When Ca1 Co8 Sn4 Sr1 [No. 97] is calculated with r2SCAN meta-GGA (remark: another spin order may be lower), the total magnetic moment per formula unit is 13.67 μB.
When Ba1 O6 Sn1 W1 [No. 182] is calculated with r2SCAN meta-GGA, the magnetic moment is 0.00 μB/formula unit.